Calculated properties

Pt₃Ni₁₂Cr (P4/mmm) was studied in DFT-r2SCAN, where its energy above hull equals 55 meV/atom, its cohesive energy equals 4.82 eV/atom, its states at Fermi level equals 1.00 per eV per atom, its unenhanced Sommerfeld coefficient equals 37.6 mJ/(mol K²), its density equals 11.88 g/cm³ and its formation energy with spin-orbit coupling equals -0.048 eV/atom. OsI2Cl8 (C2/m) was studied in r²SCAN+rVV10, where its energy above hull equals 20 meV/atom, its cohesive energy equals 2.48 eV/atom, its states at Fermi level equals 0.05 per eV per atom, its unenhanced Sommerfeld coefficient equals 1.3 mJ/(mol K²), its density equals 3.74 g/cm³ and its formation energy with spin-orbit coupling equals -0.486 eV/atom. Ga₂Zn₂Sr (I4/mmm) was studied in DFT-r2SCAN, where its energy above hull equals 0.0 meV/atom, its cohesive energy equals 2.50 eV/atom, its states at Fermi level equals 0.31 per eV per atom, its unenhanced Sommerfeld coefficient equals 3.60 mJ/(mol K²) and its density equals 5.91 g/cm³. Au₄Mg₆Ba (P6̄m2) was studied in DFT-r2SCAN, where its energy above hull equals 3 meV/atom, its cohesive energy equals 2.93 eV/atom, its states at Fermi level equals 0.49 per eV per atom, its unenhanced Sommerfeld coefficient equals 12.8 mJ/(mol K²), its density equals 7.47 g/cm³ and its formation energy with spin-orbit coupling equals -0.587 eV/atom. Within DFT-r2SCAN, Ir₄Si₅ (P2₁/m) is found to have an energy above hull of 0.0 meV/atom, a cohesive energy of 6.48 eV/atom, a states at Fermi level of 0.14 per eV per atom, an unenhanced Sommerfeld coefficient of 2.88 mJ/(mol K²), a density of 11.58 g/cm³ and a formation energy with spin-orbit coupling of -0.695 eV/atom. NiNbTi (Fddd) was studied in DFT-r2SCAN, where its energy above hull equals 32 meV/atom, its cohesive energy equals 5.49 eV/atom, its states at Fermi level equals 0.91 per eV per atom, its unenhanced Sommerfeld coefficient equals 6.48 mJ/(mol K²) and its density equals 7.31 g/cm³. Al₆Cu₅Ni (Cmmm) was studied in DFT-r2SCAN, where its energy above hull equals 47 meV/atom, its cohesive energy equals 4.09 eV/atom, its states at Fermi level equals 0.19 per eV per atom, its unenhanced Sommerfeld coefficient equals 5.3 mJ/(mol K²) and its density equals 5.88 g/cm³. Within DFT-r2SCAN, Pt2ZnAl (P4/mmm) is found to have an energy above hull of 16 meV/atom, a cohesive energy of 4.97 eV/atom, a states at Fermi level of 0.22 per eV per atom, an unenhanced Sommerfeld coefficient of 2.04 mJ/(mol K²), a density of 14.05 g/cm³ and a formation energy with spin-orbit coupling of -0.829 eV/atom. Sc₆SbAs₂S₃ (C2/m) was studied in DFT-r2SCAN, where its energy above hull equals 44 meV/atom, its cohesive energy equals 5.19 eV/atom, its states at Fermi level equals 0.38 per eV per atom, its unenhanced Sommerfeld coefficient equals 10.8 mJ/(mol K²), its density equals 4.43 g/cm³ and its formation energy with spin-orbit coupling equals -1.752 eV/atom. BiAg₂Ca₈ (C2/m) was studied in DFT-r2SCAN, where its energy above hull equals 105 meV/atom, its cohesive energy equals 2.52 eV/atom, its states at Fermi level equals 0.60 per eV per atom, its unenhanced Sommerfeld coefficient equals 15.6 mJ/(mol K²), its density equals 3.33 g/cm³ and its formation energy with spin-orbit coupling equals -0.271 eV/atom. IrRh₆Ni (C2/m) was studied in DFT-r2SCAN, where its energy above hull equals 20 meV/atom, its cohesive energy equals 5.54 eV/atom, its states at Fermi level equals 1.16 per eV per atom, its unenhanced Sommerfeld coefficient equals 21.84 mJ/(mol K²), its density equals 13.39 g/cm³ and its formation energy with spin-orbit coupling equals 0.003 eV/atom. PdNi₄La₂Sb₃ (P4̄m2) was studied in DFT-r2SCAN, where its energy above hull equals 45 meV/atom, its cohesive energy equals 4.53 eV/atom, its states at Fermi level equals 0.63 per eV per atom, its unenhanced Sommerfeld coefficient equals 15.0 mJ/(mol K²), its density equals 8.42 g/cm³ and its formation energy with spin-orbit coupling equals -0.704 eV/atom.